Simulation summary

Crystal & Symmetry & Theory & Remark & Result \\
\hline
HgAgTlCl$_{5}$ & C2/c & r2SCAN+rVV10 & - & E_above_hull 84 meV per atom; cohesive energy per atom 2.40 eV atom⁻¹; N(E$_{F}$) 0.11 per eV per atom; Sommerfeld constant without mass enhancement 2.16 mJ/(mol K²); theoretical density 5.13 g/cc; ΔH$_{f}$ (incl. SOC) -0.777 eV atom⁻¹ \\
InAgAu$_{2}$ & I4/mmm & r2SCAN & - & E_above_hull 33 meV per atom; cohesive energy per atom 3.17 eV atom⁻¹; N(E$_{F}$) 0.27 per eV per atom; Sommerfeld constant without mass enhancement 2.52 mJ/(mol K²); theoretical density 13.9 g/cc; ΔH$_{f}$ (incl. SOC) -0.143 eV atom⁻¹ \\
PbTaTi$_{2}$ & P4/mmm & r2SCAN & - & E_above_hull 10 meV per atom; cohesive energy per atom 5.14 eV atom⁻¹; N(E$_{F}$) 0.61 per eV per atom; Sommerfeld constant without mass enhancement 5.72 mJ/(mol K²); theoretical density 10.76 g/cc; ΔH$_{f}$ (incl. SOC) -0.107 eV atom⁻¹ \\
Ga$_{9}$Ni$_{2}$Y$_{3}$ & Immm & r2SCAN & - & E_above_hull 30 meV per atom; cohesive energy per atom 3.99 eV atom⁻¹; N(E$_{F}$) 0.30 per eV per atom; Sommerfeld constant without mass enhancement 10.1 mJ/(mol K²); theoretical density 6.91 g/cc \\
PbAuDy & F$\bar{4}$3m & r2SCAN & 4f levels left out & E_above_hull 0.0 meV per atom; N(E$_{F}$) 0.03 per eV per atom; Sommerfeld constant without mass enhancement 0.21 mJ/(mol K²); theoretical density 12.1 g/cc; ΔH$_{f}$ (incl. SOC) -0.832 eV atom⁻¹ \\
IrPdAgO$_{6}$ & P$\bar{3}$1c & r2SCAN & - & E_above_hull 72 meV per atom; cohesive energy per atom 3.92 eV atom⁻¹; N(E$_{F}$) 0.24 per eV per atom; Sommerfeld constant without mass enhancement 5.04 mJ/(mol K²); theoretical density 7.82 g/cc; ΔH$_{f}$ (incl. SOC) -0.476 eV atom⁻¹ \\
La2AuAl & P4/mmm & r2SCAN & - & E_above_hull 80 meV per atom; cohesive energy per atom 4.32 eV atom⁻¹; N(E$_{F}$) 0.79 per eV per atom; Sommerfeld constant without mass enhancement 7.48 mJ/(mol K²); theoretical density 7.62 g/cc; ΔH$_{f}$ (incl. SOC) -0.608 eV atom⁻¹ \\
PdTi$_{3}$O & Cmcm & r2SCAN & - & E_above_hull 27 meV per atom; cohesive energy per atom 5.60 eV atom⁻¹; N(E$_{F}$) 0.69 per eV per atom; Sommerfeld constant without mass enhancement 8.10 mJ/(mol K²); theoretical density 6.48 g/cc \\
MnSnSb2O8 & Cmmm & r2SCAN & - & E_above_hull 28 meV per atom; cohesive energy per atom 4.57 eV atom⁻¹; N(E$_{F}$) 0.13 per eV per atom; Sommerfeld constant without mass enhancement 3.7 mJ/(mol K²); theoretical density 6.35 g/cc; ΔH$_{f}$ (incl. SOC) -1.699 eV atom⁻¹ \\
ScTiPt6 & P4/mmm & r2SCAN & - & E_above_hull 0.0 meV per atom; cohesive energy per atom 6.39 eV atom⁻¹; N(E$_{F}$) 0.43 per eV per atom; Sommerfeld constant without mass enhancement 8.16 mJ/(mol K²); theoretical density 17.04 g/cc; ΔH$_{f}$ (incl. SOC) -1.016 eV atom⁻¹ \\
Zn$_{3}$Pd$_{4}$Ca$_{2}$ & Cmce & r2SCAN & - & E_above_hull 5 meV per atom; cohesive energy per atom 3.44 eV atom⁻¹; N(E$_{F}$) 0.31 per eV per atom; Sommerfeld constant without mass enhancement 6.57 mJ/(mol K²); theoretical density 7.33 g/cc \\
FeMnLaSi$_{2}$ & I$\bar{4}$m2 & r2SCAN & - & E_above_hull 24 meV per atom; cohesive energy per atom 4.78 eV atom⁻¹; N(E$_{F}$) 0.20 per eV per atom; Sommerfeld constant without mass enhancement 2.35 mJ/(mol K²); theoretical density 5.74 g/cc \\